DFT results

Within r2SCAN+U+rVV10, RbLi2MnCl6 in P1, #1 is found to have a Rb-site V_zz of -2.60 ×10²¹ V/m², a quadrupole asymmetry parameter for rubidium of 0.45, a magnitude of C_Q(Rb) of 8.39 MHz, a maximum rubidium nuclear quadrupole resonance (NQR) frequency of 4.33 MHz, a Mn-site V_zz of -1.73 ×10²¹ V/m² and a quadrupole asymmetry parameter for manganese of 0.06.
Li2BaCaP2 in P-3m1 was studied in r2SCAN meta-GGA, where its V/N equals 22.1 Å³/atom.
Within r2SCAN meta-GGA, Mg3NiAl3Ge2 in P-62m, #189 (remark: metallic, and in good metals electrons carry most of the heat) is found to have a B/G ratio of 1.63, a longitudinal wave velocity of 6.20 km s⁻¹, a transverse elastic wave velocity v_t of 3.61 km s⁻¹, an average speed of sound of 4.00 km s⁻¹, a T_Debye of 465 K and a theoretical minimum κ_L of 1.1 W/mK.
Ti4GaSn in P-6m2, #187 (-4.5% equibiaxial strain in (11-20), other strain components zero) was studied in r2SCAN meta-GGA, where its min. optical phonon freq. at Γ (imag. as negative) equals 94.32 cm⁻¹.